Simulation summary

Crystal	Space group	Functional	Result
HfTi2N3	No. 164	PET-MAD-S 1.6 (machine-learned potential)	volume of the unit cell (Z = 1) 61.69 Å³
NaBiHf2O6	No. 146	r²SCAN+D3(BJ)-ATM	volume of the unit cell (hexagonal axes, Z = 3) 399.0 Å³; volume per atom 13.30 Å³
ZnGeO3	Pnma	HSE	volume of the unit cell (Z = 4) 184.8 Å³; volume per atom 9.240 Å³
ZnLaSn	I4/mmm	HSE	volume of the unit cell 318.4 Å³; number of formula units Z 4
In3BN2As2	Cm	GGA-PBEsol	volume of the unit cell 286.1 Å³; number of atoms in the cell 16
Sc5Co4In	No. 123	r²SCAN	volume of the unit cell 169.6 Å³; number of formula units Z 1
LaCO3F	P-62m	r²SCAN-L	volume of the unit cell (18 atoms) 223.6 Å³
Se	Pm-3m	PET-OMAD-S (machine-learned potential)	volume of the unit cell 21.60 Å³; number of atoms in the cell 1; volume per atom 21.60 Å³
TiZnIn2	No. 123	SevenNet-l3i5 (machine-learned potential)	volume of the unit cell 78.04 Å³; number of formula units Z 1
Cs2CuAuCl2Br4	I4/mmm	HSE	volume of the unit cell (20 atoms) 671.1 Å³
Hf3Tc3BeGe2	No. 189	GGA-PBEsol	volume of the unit cell 138.4 Å³; number of atoms in the cell 9
cubic perovskite CsSrF3	-	WC	volume of the unit cell (Z = 1) 106.4 Å³; volume per atom 21.28 Å³
Mn3V3Se8	No. 166	r²SCAN	volume of the unit cell (hexagonal axes) 920.2 Å³; number of formula units Z 3
MgHg2Be2Se5	I-4m2	HSE	volume of the unit cell 467.3 Å³; number of formula units Z 2
Be4P2S	No. 119	r²SCAN	volume of the unit cell (Z = 2) 188.9 Å³; volume per atom 13.49 Å³
SrFeAlO4	No. 12	r²SCAN+U+rVV10	volume of the unit cell 302.1 Å³; number of atoms in the cell 28
NaBaTiBiO6	No. 216	PET-OMAD-S (machine-learned potential)	volume of the unit cell 529.6 Å³; number of atoms in the cell 40
Ca7Fe4Ge13	No. 83	GGA-PBE	volume of the unit cell (Z = 1) 473.8 Å³
SrPdSi3	No. 107	PET-OMAD-S (machine-learned potential)	volume of the unit cell 181.8 Å³; number of atoms in the cell 10
ZnAlCl4	P-1	HSE06+D3(BJ)	volume of the unit cell 306.1 Å³; number of formula units Z 2
BaCdS2	No. 62	r²SCAN	volume of the unit cell 437.0 Å³; number of atoms in the cell 16
1T-TiSe2	-	optB88-vdW	volume of the unit cell (Z = 1) 68.11 Å³
α-LaS2	No. 14	r²SCAN+rVV10	volume of the unit cell 276.5 Å³; number of formula units Z 4
Ba2LaNbO6	No. 12	PET-MAD-S 1.6+D3(BJ) (machine-learned potential)	volume of the unit cell 320.1 Å³; number of atoms in the cell 20
BaSrGa3	No. 63	r²SCAN	volume of the unit cell (20 atoms) 595.8 Å³
Ba4Sr2AlGaO2	No. 139	GGA-PBEsol	volume of the unit cell (20 atoms) 588.0 Å³
SnCdSe2	P3m1	PET-OMAD-S (machine-learned potential)	volume of the unit cell 128.1 Å³; number of formula units Z 1
AlCo3Ag	No. 160	r²SCAN	volume of the unit cell (hexagonal axes, Z = 3) 192.2 Å³; volume per atom 12.81 Å³
Sn2TiS6	No. 12	r²SCAN+rVV10	volume of the unit cell (Z = 2) 397.3 Å³
Hf2Se	No. 194	r²SCAN+rVV10	volume of the unit cell 123.9 Å³; number of formula units Z 2
Ta2IrC	No. 166	r²SCAN	volume of the unit cell (hexagonal axes, Z = 3) 166.4 Å³
CaSn2	No. 63	DFT-LDA	volume of the unit cell (Z = 4) 310.1 Å³